{"compound": "Ru2O2IBr3", "space_group": "P1, #1", "method": "DFT (r2SCAN)", "density of states within about 0.2 eV of the Fermi level [states/eV per atom]": 0.331}